[r²SCAN] BaSnScNbO6 (space group No. 160): unit cell volume (hexagonal axes) = 419.7 Å³, number of atoms in the cell = 30